Simulation summary

| Crystal | Space group | Theory | Result |
|---|---|---|---|
| V<sub>6</sub>MoRu | P4/mmm, tetragonal | PBEsol | volume of the conventional unit cell 105.5 Å³; number of formula units Z 1 |
| Pd3Nb2Se8 | Pbam | PBEsol | volume of the conventional unit cell (Z = 2) 573.9 Å³ |
| Tl2VCl5 | P4/mmm | r2SCAN+U+rVV10 | conventional cell volume (Z = 1) 224.6 Å³ |
| pyromorphite (lead chlorophosphate) | - | HSE06+D3 | unit-cell volume 622.0 Å³; number of formula units Z 2; volume per atom 14.81 Å³ |
| MgCu<sub>5</sub>Ga<sub>2</sub> | P4/mmm, tetragonal | r²SCAN | cell volume V 103.8 Å³; number of atoms in the cell 8; volume per atom 12.98 Å³ |
| Mg2TeS | Cm | r²SCAN | unit-cell volume 661.9 Å³; number of atoms in the cell 24; volume per atom 27.58 Å³ |
| CdZnTe<sub>2</sub> | R3m, rhombohedral | MACE-MPA-0 (machine-learned potential) | volume of the conventional unit cell (hexagonal axes) 398.8 Å³; number of formula units Z 3 |
| kagome-staircase nickel orthovanadate | - | RPBE | unit cell volume (Z = 4) 582.9 Å³ |
| SnP (tin monophosphide) | I4mm, tetragonal | LDA | conventional cell volume 85.03 Å³; number of atoms in the cell 4; volume per atom 21.26 Å³ |
| Zr<sub>2</sub>Ta<sub>2</sub>C<sub>3</sub>Si | Imm2, orthorhombic | PBEsol | volume of the unit cell (Z = 2) 210.9 Å³ |
| GeSi2O6 | C2 | PET-OMat-S+D3(BJ) (machine-learned potential) | unit cell volume (18 atoms) 233.6 Å³ |
| Mo<sub>4</sub>S<sub>7</sub>Se | R3m, rhombohedral | SevenNet-l3i5 (machine-learned potential) | volume of the conventional unit cell (hexagonal axes) 681.2 Å³; number of formula units Z 3 |
| LaInC | P4/nmm, tetragonal | rMS-RPBEl | unit-cell volume 148.8 Å³; number of formula units Z 2 |
| MgPt<sub>3</sub>O<sub>6</sub> | Cmmm, orthorhombic | r2SCAN+U | unit-cell volume (20 atoms) 224.0 Å³ |
| WNiCu<sub>2</sub> | P4mm, tetragonal | HISS | unit cell volume (Z = 1) 49.59 Å³ |
| In<sub>3</sub>P<sub>2</sub>As | P3m1, trigonal | LDA | unit cell volume (6 atoms) 154.7 Å³; volume per atom 25.78 Å³ |